Simulation summary

r2SCAN+rVV10 with HSE06 band edges gives a film of defect chalcopyrite ZnIn$_{2}$Te$_{4}$(100) on cubic InP(110) a valence offset (film less substrate) of 0.143 eV and a conduction offset (film less substrate) of 0.207 eV.
r2SCAN+rVV10 gives CePuH$_{2}$Br$_{4}$ [#187] an energy above hull of 2 meV/atom, a cohesive energy of 3.97 eV/atom and a density of 6.11 g/cm³.
PET-OMAD-S (machine-learned potential) predicts that palladium monogermanide [#198] (at 10 GPa) has a lowest optical phonon at the zone centre (negative if imaginary) of 70.15 cm⁻¹.
DFT-r2SCAN gives SrNi$_{2}$Al$_{3}$ [#63] an interband ε2 (0.5 eV) of 74, an interband ε2 (0.75 eV) of 46, an interband ε2 (1 eV) of 28, an interband ε2 (1.25 eV) of 19, an interband ε2 (1.5 eV) of 16 and an interband ε2 (2 eV) of 14.
DFT-r2SCAN predicts that the (10$\bar{1}$2) Sc$_{2}$HfN$_{3}$ surface [#164] (remark: on (10−12), with the saddle 0.05 eV below the gas) has a barrier to splitting gaseous NH3 in r2SCAN of 0.00 eV.
r2SCAN+rVV10 gives Sb$_{4}$O$_{5}$F$_{2}$ [#14] a shear modulus of 13.9 GPa, a Young's modulus of 35.1 GPa, a Poisson ratio of 0.26, a density of 5.18 g/cm³, a hydrostatic bulk modulus of 17.0 GPa and a universal anisotropy index of 12.
DFT-r2SCAN gives the (0001) surface of MgAu2Ga [P63/mmc] (ending in Au over Ga) a work function of 4.2 eV.
DFT-HSE06 predicts that VSb2O5 [Pnma] has a computed least direct gap of 3.68 eV and a computed band gap with spin-orbit coupling of 3.61 eV.
DFT-r2SCAN predicts that La$_{12}$Zn$_{5}$Sn [#71] has a field gradient Vzz (Sn) of -9.33 ×10²¹ V/m² and a field gradient's asymmetry (Sn) of 0.03.
r2SCAN+rVV10 predicts that Rb$_{3}$Ce$_{2}$InSe$_{6}$ [#12] has a band centre from the valence band top (filled shells, In 5s) of -6.37 eV, an electrons per atom (filled shells, In 5p) of 1.5, an electrons per atom (filled shells, Se 4p) of 4.8 and a band centre from the valence band top (filled shells, Se 4p) of -2.66 eV.
HSE06 with spin–orbit coupling gives Ba$_{8}$Bi$_{4}$O$_{17}$ [#1] a undoped conductivity over relaxation time (best conducting, 900 K) of 0.00049 ×10¹⁸ per Ω m s, a undoped conductivity over relaxation time (second, 900 K) of 0.00047 ×10¹⁸ per Ω m s and a undoped conductivity over relaxation time (third, 900 K) of 7e-07 ×10¹⁸ per Ω m s.
G0W0@r2SCAN predicts that chalcopyrite TlAgSe$_{2}$ has an inelastic mean free path of electrons at 5 eV by G0W0 of 1.8 nm, a lifetime of holes at 2 eV by G0W0 of 7.1 fs and an inelastic mean free path of holes at 2 eV by G0W0 of 1.79 nm.